According to r2SCAN meta-GGA, TiHf2CN2 (I4mm) has a unit cell volume (Z = 2) of 135.4 Å³.
According to DFT (PBEsol), ZrTiNbN3 (I4mm) has a unit cell volume of 127.5 Å³, a number of formula units Z of 2 and a volume per atom of 10.62 Å³.
According to r2SCAN meta-GGA, TiNi₂Al (Fm3̄m, no. 225) has a unit cell volume of 200.2 Å³ and a number of atoms in the cell of 16.
At the r2SCAN+rVV10 level, Pb₅Bi₂O₈ (P1, no. 1) shows a unit cell volume (15 atoms) of 287.9 Å³.
At the DFT (PBEsol) level, Hf₅Al₂C₃ (R3̄m, no. 166) shows a unit cell volume (hexagonal axes) of 464.8 Å³, a number of atoms in the cell of 30 and a volume per atom of 15.49 Å³.
At the rVV10 level, USbSe (P4/nmm) shows a unit cell volume of 159.1 Å³, a number of atoms in the cell of 6 and a volume per atom of 26.52 Å³.
At the DFT (PBEsol) level, SnS₂ (P2₁/c, no. 14) shows a unit cell volume of 998.4 Å³ and a number of atoms in the cell of 36.
According to r2SCAN meta-GGA, Cr2N (P42/mnm) has a unit cell volume of 57.82 Å³ and a number of atoms in the cell of 6.